Calculated properties

At the r2SCAN meta-GGA level, monoclinic Fe3Ni7Pd2 in #12 shows an average net Bader charge per Fe atom of 0.50 e, an average net Bader charge per Ni atom of -0.08 e and an average net Bader charge per Pd atom of -0.49 e.
At the HSE06 hybrid DFT level, CdPo in F-43m (remark: without LO-TO splitting) shows an ω_max(Γ) of 119 1/cm.
At the HSE06 hybrid DFT level, rhombohedral ordered AlP0.2As0.2Sb0.6 in #160 shows a calculated minimum direct band gap of 1.038 eV and a hole effective mass (harmonic mean over directions) of 0.239 mₑ.
At the r2SCAN meta-GGA level, LiMg3Zn in Cmcm shows a L* value of 91, a CIELAB a* of -1, a CIE b* of -2 and a chroma in the CIE L*a*b* colour space of 2.
At the r2SCAN meta-GGA level, YAl2GaN4 in Pmm2 shows a volume of 12.3 Å^3/atom.
At the r2SCAN meta-GGA level, orthorhombic KCu2TaS4 in #40 shows a K 3p PDOS per atom integrated over occupied states of 6.0, an occupied K 3p band centre relative to the VBM of -14.04 eV, a Cu 3d PDOS per atom integrated over occupied states of 9.7, an occupied Cu 3d band centre relative to the VBM of -2.10 eV, a Ta 5d PDOS per atom integrated over occupied states of 3.9 and a S 3p PDOS per atom integrated over occupied states of 4.7.
At the r2SCAN meta-GGA level, tetragonal AgMg2GaTe4 in #121 shows a r2SCAN high-frequency relative permittivity of 6.75.
At the r2SCAN meta-GGA level, orthorhombic Sc2IrPtIn4 in #38 shows a nearest-neighbour bond length d(Sc–Ir) of 2.70 Å, a nearest-neighbour bond length d(Ir–In) of 2.76 Å, a nearest-neighbour bond length d(Sc–Pt) of 2.77 Å and a nearest-neighbour bond length d(Pt–In) of 2.78 Å.